Simulation summary

Within r2SCAN and r2SCAN+rVV10, orthorhombic C2H6N4O4PRb (Fdd2, #43) (remark: signs depend on the cell's orientation) is found to have a Pockels coefficient (r42) of 1.51 pm/V, a Pockels coefficient (r51) of -1.31 pm/V, a Pockels coefficient (r13) of -1.30 pm/V, a Pockels coefficient (r23) of 0.71 pm/V and a Pockels coefficient (r33) of -0.08 pm/V. Within r2SCAN and r2SCAN+rVV10, hexagonal WTe2 (tungsten(IV) telluride) (P-6m2, #187) (remark: signs depend on the cell's orientation) is found to have a Pockels coefficient (r22) of -0.12 pm/V. monoclinic Ba2Ga2SiO7 (P2_1, #4) was studied in r2SCAN meta-GGA (remark: signs depend on the cell's orientation), where its Pockels coefficient (r32) equals 0.36 pm/V, its Pockels coefficient (r52) equals 0.30 pm/V, its Pockels coefficient (r63) equals 0.29 pm/V, its Pockels coefficient (r41) equals -0.21 pm/V, its Pockels coefficient (r22) equals -0.13 pm/V and its Pockels coefficient (r61) equals 0.09 pm/V. Within r2SCAN meta-GGA, monoclinic GaAsO3 (Cm, #8) (remark: signs depend on the cell's orientation) is found to have a Pockels coefficient (r42) of 0.66 pm/V, a Pockels coefficient (r31) of -0.66 pm/V, a Pockels coefficient (r51) of 0.15 pm/V and a Pockels coefficient (r13) of 0.08 pm/V. Within r2SCAN and r2SCAN+rVV10, tetragonal Ag2AlSbTe4 (I-4, #82) (remark: signs depend on the cell's orientation) is found to have a Pockels coefficient (r63) of 2.74 pm/V, a Pockels coefficient (r13) of -1.40 pm/V, a Pockels coefficient (r51) of -1.12 pm/V and a Pockels coefficient (r41) of 0.41 pm/V. Within r2SCAN meta-GGA, tetragonal ZnHfN2 (I-42d, #122) (remark: signs depend on the cell's orientation) is found to have a Pockels coefficient (r63) of -3.45 pm/V and a Pockels coefficient (r41) of -3.14 pm/V.